First-principles data

compound  space group  case  functional  formation energy [eV per atom]  experimental value
NaSbTe$_{2}$  Cc, #9  -  r2SCAN+rVV10  -0.5  -
cesium lead zirconium fluoride CsPbZrF$_{7}$  Cmcm, #63  -  r2SCAN  -3.4  -
rock-salt ZrN  Fm-3m  -  PBEsol  -1.9  formation enthalpy = -365.3 kJ/mol (298.15 K)
NaCuO  Cmcm  -  HSE06  -1.0  -
Br$_{2}$OSe  P-1, #2  -  r2SCAN  -0.4  Br2OSe (phase not stated): formation enthalpy = -140 kJ/mol (298.15 K)
RbSbSeTh  R3m, #160  -  r2SCAN+rVV10  -1.3  -
c-BP  -  -  PET-MAD-S 1.6 (machine-learned potential)  -0.5  formation enthalpy = -27.6 kcal/mol, or -0.598 eV/atom (cubic, 298 K)
tetragonal KZn2Sb2  I4/mmm  -  r2SCAN  -0.3  -
L12 Ir$_{3}$Zr  Pm-3m, #221  -  PBE  -0.7  -
BrCsHgI$_{2}$  P4/mbm, #127  spin-unpolarized  r2SCAN+rVV10  -1.0  -
AlNbCO  P3m1  -  PBEsol  -0.9  -
scandium copper sulfide ScCuS$_{2}$  P3m1, #156  -  PBEsol  -1.3  -
cesium barium chloride CsBaCl$_{3}$  P4/mbm, #127  -  r2SCAN+rVV10  -2.7  -
BaC$_{2}$N$_{2}$S$_{2}$  C2/m, #12  -  r2SCAN  -0.5  -
lutetium ruthenium sulfide Lu$_{2}$RuS  R-3m, #166  -  r2SCAN  -1.1  -
RbLiGeO3  P21  -  r2SCAN  -2.0  -
barium copper germanide Ba$_{3}$CuGe$_{5}$  P31m, #157  -  r2SCAN+rVV10  -0.6  -
lanthanum palladium silicide LaPdSi$_{3}$  I4mm, #107  -  r2SCAN  -0.7  -
bismuth fluoride BiF$_{3}$  Imm2, #44  -  vdW-DF-cx  -2.4  BiF3 (phase not stated): formation enthalpy = -910.8 kJ/mol (298 K)
Cl$_{2}$NbSe$_{2}$  C2/m, #12  -  r2SCAN+rVV10  -1.2  -
Ba2BiMnO6  Fm-3m  -  r2SCAN+U  -2.3  -
ordered HfTa$_{0.5}$Nb$_{0.5}$C$_{2}$  P4/mmm, #123  -  PBE  -0.8  -
Na4SrSb2  R-3m  -  r2SCAN+rVV10  -0.7  -
As$_{2}$BaGeO$_{8}$  C2/m, #12  -  r2SCAN  -1.9  -